Calculated properties

## MgPtIn₂ (#63)
DFT-r2SCAN results
R at λ = 450 nm: 57 %
R at λ = 550 nm: 55 %
R at λ = 633 nm: 56 %
R at λ = 650 nm: 57 %